Computed values

* Ni3B [I-4]: r²SCAN unit cell volume 289.6 Å³, number of atoms in the cell 32, volume per atom 9.050 Å³
* hexagonal Ru5Pt [P-62m]: r2SCAN+SOC unit cell volume (Z = 1) 82.57 Å³, volume per atom 13.76 Å³
* hexagonal MoTaS4 [P-6m2]: rVV10 unit cell volume (Z = 1) 115.8 Å³, volume per atom 19.31 Å³
* monoclinic Li16Fe8B7CO32 [C2]: HSE unit cell volume (128 atoms) 1202 Å³
* orthorhombic AuTe2I [Pmma]: r2SCAN+rVV10 unit cell volume (Z = 2) 273.0 Å³
* MgZnSeS [P1]: GGA-PBEsol unit cell volume (8 atoms) 175.4 Å³, volume per atom 21.92 Å³
* triclinic Cu2HgGeTeSSe2 [P1]: r²SCAN unit cell volume (8 atoms) 189.2 Å³
* SiSe2 [I-42d]: DFT-LDA unit cell volume (12 atoms) 290.5 Å³, volume per atom 24.21 Å³